DFT results

At the hybrid DFT (HSE06) level, Cu$_3$Au$_3$Ta$_2$Te$_8$ (R3m, no. 160) shows a conventional cell volume (hexagonal axes, 48 atoms) of 1413 Å³.
At the r2SCAN+rVV10 level, ScPS$_4$ (P$\bar{1}$, no. 2) shows a unit cell volume (Z = 2) of 263.5 Å³ and a volume per atom of 21.96 Å³.
At the r2SCAN+U level, NiAl$_2$O$_5$ (Pnnm, no. 58) shows a cell volume V of 375.4 Å³, a number of atoms in the cell of 32 and a volume per atom of 11.73 Å³.
According to hybrid DFT (HSE06), CuAgSiSSe$_2$ (P2$_1$, no. 4) has a conventional cell volume of 259.6 Å³, a number of atoms in the cell of 12 and a volume per atom of 21.64 Å³.
At the DFT (r2SCAN) level, Mn$_3$PtC (Pm$\bar{3}$m, no. 221) shows a volume of the conventional unit cell (Z = 1) of 63.70 Å³.
At the r2SCAN+rVV10 level, Ru$_3$Bi$_5$ (P2$_1$/m, no. 11) shows a unit cell volume (80 atoms) of 2098 Å³.
According to DFT (r2SCAN), RbMoSbO$_6$ (Imma, no. 74) has a unit cell volume of 541.1 Å³, a number of atoms in the cell of 36 and a volume per atom of 15.03 Å³.
According to DFT-PBEsol, CsPbBr$_3$ (Cmcm, no. 63) has a unit cell volume of 744.2 Å³ and a number of atoms in the cell of 20.
According to DFT (r2SCAN), MgRh$_2$Zn (Fm$\bar{3}$m, no. 225) has a unit cell volume of 222.9 Å³ and a number of atoms in the cell of 16.
According to PET-OMat-S (machine-learned potential), antiperovskite Mn$_3$InN has a unit cell volume of 61.78 Å³, a number of formula units Z of 1 and a volume per atom of 12.36 Å³.
According to GAM, In$_2$HfBr$_6$ (C2/m, no. 12) has a unit cell volume (18 atoms) of 659.4 Å³.
According to AM05, benitoite (BaTiSi$_3$O$_9$) has a conventional cell volume of 377.2 Å³ and a number of atoms in the cell of 28.
At the r2SCAN+rVV10 level, ZrMo$_2$O$_7$ (P2$_1$/c, no. 14) shows a cell volume V of 463.6 Å³ and a number of atoms in the cell of 40.
According to DFT (r2SCAN), FePtPdCu (F222) has a cell volume V (Z = 4) of 217.4 Å³.
At the DFT (r2SCAN) level, Fe6IrGe (R-3m) shows a volume of the unit cell (hexagonal axes, Z = 3) of 300.5 Å³.
According to DFT (r2SCAN), Sr2In6Sn (P-3m1) has a volume of the unit cell of 258.8 Å³, a number of formula units Z of 1 and a volume per atom of 28.75 Å³.
At the r2SCAN+rVV10 level, FeS (P4$_2$/mnm, no. 136) shows a conventional cell volume (8 atoms) of 148.7 Å³ and a volume per atom of 18.59 Å³.
According to DFT-PBEsol, Mg$_2$LaTaO$_6$ (C2/m, no. 12) has a unit cell volume of 267.0 Å³, a number of formula units Z of 2 and a volume per atom of 13.35 Å³.
At the rev-vdW-DF2 level, NaSnF$_3$ (R$\bar{3}$, no. 148) shows a unit cell volume (hexagonal axes, Z = 6) of 583.8 Å³ and a volume per atom of 19.46 Å³.
According to SevenNet-0 (machine-learned potential), YCr$_4$C$_4$ (I4/m, no. 87) has a unit cell volume of 193.3 Å³ and a number of formula units Z of 2.
According to DFT-PBEsol, MoGeC$_2$ (P3m1, no. 156) has a conventional cell volume of 97.66 Å³ and a number of atoms in the cell of 8.
At the PET-MAD-S 1.6 (machine-learned potential) level, Mo$_3$PtGeSi$_3$ (P4mm, no. 99) shows a volume of the conventional unit cell of 112.7 Å³ and a number of formula units Z of 1.
According to SevenNet-0 (machine-learned potential), MgZn$_4$O$_5$ (R3m, no. 160) has a unit cell volume (hexagonal axes, 30 atoms) of 371.7 Å³ and a volume per atom of 12.39 Å³.
According to DFT-PBEsol, NaCl-type RbBr has a cell volume (Z = 4) of 320.5 Å³ and a volume per atom of 40.07 Å³.
According to WC, Rb2SnSe2O8 (R-3m) has a volume of the conventional unit cell (hexagonal axes, 39 atoms) of 626.9 Å³.
According to DFT (r2SCAN), Ba3MgO4 (Pm-3m) has a cell volume V of 153.7 Å³ and a number of formula units Z of 1.
According to revPBE, α-quartz SiO2 (P3221) has a unit cell volume (Z = 3) of 124.3 Å³.
At the SOGGA11 level, YZrCu$_2$Sn$_2$ (P$\bar{6}$m2, no. 187) shows a volume of the conventional unit cell of 131.3 Å³, a number of atoms in the cell of 6 and a volume per atom of 21.89 Å³.
According to MACE-MPA-0 (machine-learned potential), LiCrNbO$_4$ (Imma, no. 74) (remark: doubtful: it relaxed to a cell whose proportions differ from the given one's by over 8%) has a unit cell volume of 317.4 Å³ and a number of atoms in the cell of 28.
At the DFT (r2SCAN) level, Mg16TaAl12 (I-43m) shows a cell volume V (Z = 2) of 1114 Å³.
According to r2SCAN+U+rVV10, NaMn(OH)$_4$ (P$\bar{1}$, no. 2) has a unit cell volume of 89.50 Å³ and a number of formula units Z of 1.
At the PET-OMat-S (machine-learned potential) level, In$_2$NS (R$\bar{3}$m, no. 166) shows a unit-cell volume (hexagonal axes, 12 atoms) of 209.8 Å³.